First-principles data

Q: What does r2SCAN give for Zr4Pt2N (Fd-3m, cubic)?
A: The 300 K volume is 17.61 Å³ per atom, the density at 300 K is 10.36 g/cm^3, the bulk modulus K0 in the static approximation is 182 GPa and the K(T = 0 K) is 180 GPa.